Within r2SCAN with HSE06 band edges, the point defect Sr_Dy in double perovskite DyNbO₆Sr₂ is found to have a ZPL energy for electron capture by the 0 charge state of 3.86 eV, a reorganisation energy λ for electron capture by a centre of charge 0 of 1.53 eV, an average vibrational quantum for electron capture by a centre of charge 0 of 53 meV, a Huang–Rhys factor (lower bound) for electron capture in the 0 charge state of 28.6, a classical electron capture barrier for charge state 0 of 0.89 eV and a vertical emission energy for radiative electron capture by the 0 state of 2.34 eV.
Within r2SCAN with HSE06 band edges, the point defect V_Se in CuLaSe₂ [P2₁/c] (site 4e at 0.41 0.11 0.72) (remark: further charges may be stable) is found to have a ZPL energy for electron capture by the +1 charge state of 0.93 eV and a reorganisation energy λ for electron capture by a centre of charge +1 of 0.85 eV.
The point defect V_S in AgInS₅Zn₃ [P1] (site 1a at 0.39 0.02 0.99) was studied in r2SCAN with HSE06 band edges (remark: further charges may be stable), where its ZPL energy for electron capture by the +2 charge state equals 1.41 eV, its reorganisation energy λ for electron capture by a centre of charge +2 equals 1.26 eV, its average vibrational quantum for electron capture by a centre of charge +2 equals 14 meV, its Huang–Rhys factor (lower bound) for electron capture in the +2 charge state equals 88.0 and its classical electron capture barrier for charge state +2 equals 0.00 eV.
Within r2SCAN with HSE06 band edges, C on N's site in Ga7BN8 [Cm] (site 4b at 0.08 0.28 0.53) is found to have a ZPL energy for electron capture by the 0 charge state of 2.20 eV, a reorganisation energy λ for electron capture by a centre of charge 0 of 0.55 eV, an average vibrational quantum for electron capture by a centre of charge 0 of 69 meV, a Huang–Rhys factor (lower bound) for electron capture in the 0 charge state of 8.0, a classical electron capture barrier for charge state 0 of 1.22 eV and a vertical emission energy for radiative electron capture by the 0 state of 1.64 eV.